{"compound": "cubic NbMn2Si", "space_group": "Fm-3m", "method": "DFT-r2SCAN", "cell volume [Å³]": 224.6, "number of formula units Z": 4}
{"compound": "1T-lithium titanium disulfide", "space_group": "P-3m1", "method": "PET-MAD-S 1.6 (machine-learned potential)", "cell volume [Å³]": 63.32, "number of formula units Z": 1}